DFT results

formula, space group, method, result
SrNi3B, Imma, MACE-MPA-0 (machine-learned potential), volume of the conventional unit cell 303.1 Å³; number of atoms in the cell 20
AlN6Sc5, #65, r2SCAN+D3(BJ)-ATM, unit cell volume 260.7 Å³; number of formula units Z 2
GaIr3, #140, PET-OMAD-S (machine-learned potential), conventional cell volume 224.7 Å³; number of atoms in the cell 16; volume per atom 14.04 Å³
NiPd5Si3, #119, HSE06, unit cell volume 264.9 Å³; number of atoms in the cell 18; volume per atom 14.72 Å³
MnPW, #62, r2SCAN, unit cell volume (12 atoms) 169.9 Å³
PdS6Ta2, #12, LDA, unit cell volume (Z = 2) 323.5 Å³; volume per atom 17.97 Å³
ordered Ba0.4Sr0.6O, #2, r2SCAN, cell volume V 375.6 Å³; number of atoms in the cell 20; volume per atom 18.78 Å³
B2Co8Mn9, #65, PBE, unit cell volume 415.7 Å³; number of atoms in the cell 38; volume per atom 10.94 Å³
NaBa2IO6, Fm-3m, PBE, cell volume V 602.0 Å³; number of formula units Z 4
Ag8Pd, #139, r2SCAN-L, unit cell volume 312.7 Å³; number of formula units Z 2
Br4ClO3Y, #2, r2SCAN+rVV10, cell volume 405.7 Å³; number of formula units Z 2
In2Al5As4Bi3, R3m, r2SCAN+SOC, conventional cell volume (hexagonal axes) 1186 Å³; number of atoms in the cell 42; volume per atom 28.24 Å³
Sr2Mg3, Cmce, r2SCAN, unit cell volume (20 atoms) 714.2 Å³
CEu6FSn2, #225, r2SCAN, unit cell volume (Z = 4) 1067 Å³; volume per atom 26.67 Å³
Ba3Cl2In2S5, #38, r2SCAN, unit cell volume (24 atoms) 695.8 Å³
Ag4NbSc2Zr, #25, LDA, unit cell volume 141.8 Å³; number of atoms in the cell 8; volume per atom 17.72 Å³
As3Ta2, #62, PET-OMAD-S (machine-learned potential), cell volume V (Z = 4) 350.9 Å³
Br10Cl2Cs3Ir2Rb, #25, r2SCAN, unit-cell volume 598.1 Å³; number of formula units Z 1
Be2C2Sc, #164, r2SCAN, unit cell volume (5 atoms) 45.60 Å³
Rb2NbO3F, I4mm, SevenNet-0 (machine-learned potential), volume of the conventional unit cell (14 atoms) 242.1 Å³
GeLiO4Sc, #91, r2SCAN, unit cell volume (Z = 4) 294.0 Å³; volume per atom 10.50 Å³
Ni3P4Pr2, #115, r2SCAN, cell volume 146.5 Å³; number of atoms in the cell 9
stannite Cu2HgSiTe4, I-42m, MACE-MPA-0 (machine-learned potential), unit cell volume (16 atoms) 465.9 Å³
ordered Cd0.5Zn0.5S, #46, Stillinger-Weber (force field), volume of the unit cell (32 atoms) 709.6 Å³